Calculated properties

SSe3V2 (space group P-3m1) by DFT-HSE06 -> largest spin moment on one atom 1.128 μB
cobalt zinc rhodium oxide CoZnRhO4 (space group P4122) by PBE+U -> largest spin moment on one atom 2.600 μB
CO6Si2 (space group C2), point defect N_C, 1 in 4 by DFT-PBE -> largest spin moment on one atom 0.290 μB
CsCl-type CoFe by DFT-PBE -> largest spin moment on one atom 2.634 μB; vs experiment: ordered moment 3 μB (B2, for Fe, ordered alloy, approximate value, polarised neutron diffraction)